First-principles data

We ran DFT-PBEsol on monoclinic Cr2HfN5Zr2 (C2/m) and found that its bulk modulus B_0 is 244 GPa.
When zinc-blende HgSe (F-43m) is calculated with OFR2, the bulk modulus B_0 is 51 GPa. When HgSe (F-43m) is measured, the bulk modulus is 51.7 GPa (zincblende).
When trigonal Cd5Se4Te2Zn (P3m1) is calculated with SOGGA, the bulk modulus B_0 is 50 GPa.
We ran PET-OMAD-S (machine-learned potential) on CsKMgPb (P21/m) and found that its bulk modulus B_0 is 10 GPa.
When orthorhombic Cs3O2Pt (Pnnm) is calculated with r²SCAN+rVV10, the bulk modulus B_0 is 26 GPa.
When monoclinic Ga2Ge3O15Sc4 (Cc) is calculated with MACE-MPA-0 (machine-learned potential), the bulk modulus B_0 is 136 GPa.
We ran DFT-r2SCAN on hexagonal Ge4Rh6Sc (P-6m2) and found that its bulk modulus B_0 is 201 GPa.
When rhombohedral Nd4O14SnTi3 (R-3m) is calculated with DFT-r2SCAN, the bulk modulus B_0 is 193 GPa.
When cubic MnRhRuZn (F-43m) is calculated with DFT-r2SCAN, the bulk modulus B_0 is 199 GPa.
We ran DFT-PBEsol on tetragonal Al5In2Sb7 (I-4m2) and found that its bulk modulus B_0 is 50 GPa.
When cubic As4GeSr4 (P-43n) is calculated with r²SCAN+rVV10, the bulk modulus B_0 is 48 GPa.
We ran DFT-r2SCAN on monoclinic BiLuO4 (C2/c) and found that its bulk modulus B_0 is 149 GPa.
When orthorhombic AuNd2P3 (Pnma) is calculated with DFT-r2SCAN, the bulk modulus B_0 is 79 GPa.
We ran r²SCAN+U on trigonal CoF6NiSn (P312) and found that its bulk modulus B_0 is 79 GPa.
We ran r²SCAN+U on BeCo2O4 (Pnma) and found that its bulk modulus B_0 is 252 GPa.
We ran DFT-r2SCAN on tetragonal Nb4RhTa5 (P4/mmm) and found that its bulk modulus B_0 is 201 GPa.